MACE-MPA-0 (machine-learned potential) predicts that ordered SrRu₂SiAs₀.₅P₀.₅ (Amm2) (uniaxially strained by -1% along [010]) has a lowest optical phonon frequency at Γ (imaginary shown as negative) of 94.00 cm^-1.

r²SCAN gives the β-TiFeH(101) surface (Pmma) (outermost layer half a layer of H, subsurface Fe) a work function φ of 3.99 eV.

Stillinger-Weber (force field) predicts that Cd3ZnS3Se (R3m) has a mean atomic volume of 24.3 Å^3/atom.

r²SCAN+U gives the (010) surface of Ba2CoSi2O7 (C2/c) (ending in 2 Ba over 2 O, from the bulk band edges) a surface IP of 2.98 eV.

PET-OMat-S (machine-learned potential) predicts that a substitutional Ca impurity at the In site in NaCl-type indium(II) telluride (1 of 16 replaced) has a substitution energy of -2.19 eV.

r²SCAN predicts that Ca₃Sn (P6₃/mmc) has a plasma frequency of 2.13 eV, a square root of the mean-square Fermi velocity of 4.43 ×10⁵ m/s, an electrical resistivity times electron MFP of 48.6 ×10⁻¹⁶ Ω m², a ħω_p,min of 1.98 eV, a ħω_p (max) of 2.40 eV and a resistivity scaling figure of merit ρλ for the best axis of 36.8 ×10⁻¹⁶ Ω m².

r²SCAN predicts that PdAlO₂ (R3̄m) has a bare conduction-electron plasma energy Ep of 4.05 eV, a smallest principal Drude plasma energy ħω_p of 1.07 eV, a lowest plasmon energy ħω_pl of 3.23 eV, an interband threshold energy Eib of 0.54 eV, a width Δ(ħω) of the transparency band above the plasmon of 0.32 eV and a solar absorptance at zero transmittance of 58 %.

r²SCAN predicts that Ca₂CrH₆ (Fm3̄m) has a Vzz(Ca) of -0.96 ×10²¹ V/m², an EFG asymmetry parameter η at the Ca site of 0.00, a magnitude of the Ca quadrupole coupling constant of 0.951 MHz, a highest Ca NQR frequency of 0.204 MHz, a Vzz(Cr) of 6.31 ×10²¹ V/m² and an EFG asymmetry parameter η at the Cr site of 0.00.

HSE predicts that Ir2Se3 (R-3c) has a calculated smallest direct gap of 1.52 eV, a calculated E_gap with SO coupling of 1.07 eV and a calculated minimum direct band gap with spin-orbit coupling of 1.32 eV.

r²SCAN+rVV10 gives amorphous Si54Al31P15 oxide (remark: a learned potential made the glass) a phonon heat capacity Cv(500 K) in the harmonic approximation of 0.975 J g⁻¹ K⁻¹ and a phonon heat capacity Cv(600 K) in the harmonic approximation of 1.04 J g⁻¹ K⁻¹.

r²SCAN+rVV10 predicts that Fm-3m Al(110) on R-3m RbNdSe2(10-14) has a shortest film–substrate distance of 2.52 Å and an interface dipole (ID) of 1.13 eV.

r²SCAN predicts that W3RuIr2 (P4/mmm) has a 5d orbital population per W atom (occupied states) of 4.9, an occupied W 5d band centre relative to EF of -3.10 eV, a 4d orbital population per Ru atom (occupied states) of 7.2, an occupied Ru 4d band centre relative to EF of -2.78 eV, a 5d orbital population per Ir atom (occupied states) of 7.8 and an occupied Ir 5d band centre relative to EF of -3.67 eV.

r²SCAN gives EuZn₁₁ (I4₁/amd) a plasma frequency of 3.67 eV, a square root of the mean-square Fermi velocity of 6.48 ×10⁵ m/s, an electrical resistivity times electron MFP of 25.2 ×10⁻¹⁶ Ω m², a ħω_p,min of 3.33 eV, a ħω_p (max) of 3.82 eV and a resistivity scaling figure of merit ρλ for the best axis of 23.4 ×10⁻¹⁶ Ω m².

r²SCAN+rVV10 predicts that YPSe3S (P-1) (at 600 K) has a frequency at which the normalised accumulated lattice thermal conductivity for 100 nm crystallites reaches 50% of 35 cm^-1 and a frequency at which the normalised accumulated lattice thermal conductivity for 100 nm crystallites reaches 90% of 117 cm^-1.

r²SCAN with HSE06 band edges gives a substitutional Li impurity at the Be site in MgBeSi₂P₄ (I4̄) (remark: further charges may be stable) a (0/-) CTL above the VBM of 0.21 eV and a (0/-) CTL below the CBM of 1.77 eV.

HSE predicts that the Ga₂SSeTe(010) surface (Cc) (d_slab = 10.3 Å) has a calculated band gap Eg of 1.75 eV.

r²SCAN+U predicts that Na₆Ni₃MnSb₂O₁₂ (P2) has a 3d orbital population per Ni atom (occupied states) of 8.2, a nickel 3d band centre (filled states only, valence band top at zero) of -3.63 eV, a 3d orbital population per Mn atom (occupied states) of 5.2, a manganese 3d band centre (filled states only, valence band top at zero) of -2.41 eV, a 5s orbital population per Sb atom (occupied states) of 0.7 and an antimony 5s band centre (filled states only, valence band top at zero) of -8.99 eV.

r²SCAN gives VRuP2 (Pmc21) a mass density of 6.60 g/cm^3, an energy above the lowest-energy combination of other phases of 55 meV atom⁻¹, an atomization energy per atom of 5.17 eV atom⁻¹ and a D(EF) of 0.44 per eV per atom.

HSE gives GdCo₂SiP (I4mm) a calculated band gap Eg of 0.00 eV.

r²SCAN gives NaLa₂TaS₆ (R3) a mean atomic volume of 24.9 Å^3/atom.

HSE gives SrFe₂(P₂O₇)₂ (P1̄) a calculated smallest direct gap of 4.03 eV.

r²SCAN gives LaAu₂ (P6/mmm) a shear modulus G of 15.3 GPa, a Young's modulus of 43.2 GPa, a Poisson's coefficient ν of 0.41, a mass density of 12.1 g/cm^3, an incompressibility K of 74.8 GPa and a universal anisotropy factor AU of 2.1.

r²SCAN gives BaBiTeO6 (P312) a saturation magnetisation μ_0M_s of 0.068 T and a spin polarization at the Fermi level of 53 %.

r²SCAN gives InCu₂Sn₄ (R3̄m) (biaxially strained by +2% in the (112̄0) plane) a lowest optical phonon frequency at Γ (imaginary shown as negative) of 49.85 cm^-1.

r²SCAN+U predicts that Cr2TiO5 (C2/c) has a highest magnetic moment on any atom of 2.36 μB, a saturation magnetisation μ_0M_s of 0.00 T and an energetic preference for ferromagnetism over the lowest-lying alternative ordering of -23 meV per magnetic atom.

r²SCAN with independent particles and r²SCANh's gap, at long wavelengths predicts that copper zinc silicon selenide (Pmn2₁) (gap: own, wavelength: 589, thickness: 500) has an independent-particle refractive index in the long-wavelength limit of 2.703 and a long-wavelength birefringence in the independent-particle approximation of 0.083.

r²SCAN+U and HSE06 gives CrNb₃(PO₄)₆ (R3) (remark: signs depend on the cell's orientation) a piezoelectric strain coefficient d11 of 0.1 pC/N, a piezoelectric strain coefficient d14 of 1.3 pC/N, a piezoelectric strain coefficient d15 of 1.9 pC/N, a piezoelectric strain coefficient d22 of 0.6 pC/N, a piezoelectric strain coefficient d31 of 0.9 pC/N and a piezoelectric strain coefficient d33 of -1.6 pC/N.

r²SCAN+SOC gives the SrRhBi(100) surface (P2₁/m) (d_slab = 10.9 Å) a surface energy per unit area of 0.52 J m-2.

r²SCAN predicts that ZrNiPt₆ (C2/m) has a 4d orbital population per Zr atom (occupied states) of 2.9, an occupied Zr 4d band centre relative to EF of -3.43 eV, a 3d orbital population per Ni atom (occupied states) of 8.7, an occupied Ni 3d band centre relative to EF of -1.92 eV, a 5d orbital population per Pt atom (occupied states) of 9.0 and an occupied Pt 5d band centre relative to EF of -3.35 eV.

LDA gives Cs2AgCl7 (I4/mmm) a modulus of rigidity (Hill average) of 11.20 GPa, a Young's modulus (Voigt–Reuss–Hill average) of 29.58 GPa, a stiffness matrix element C11 of 42.61 GPa, a stiffness matrix element C12 of 34.31 GPa and a stiffness matrix element C13 of 6.51 GPa.

BEEF-vdW predicts that sulfate of potash (Pnma) has a formation enthalpy of -1.90 eV atom⁻¹. Experiment gives it a formation enthalpy of -1437.8 kJ/mol (arcanite, 298 K).

r²SCAN predicts that ZrNb₆Sn₆ (P6/mmm) has a bulk modulus B of 119 GPa.